Calculated properties

Formula  Symmetry  Case  Functional  Magnetic-ion character at the poorer band edge in DMFT, set to 0 if gapless or if a wide band determines the gap [%]
MnOs  P-6m2  j: 0.9, double counting: fixed, bands: r2scan, kelvin: 600  r2SCAN+DMFT at 600 K with J = 0.9 eV and a fixed double counting  0.00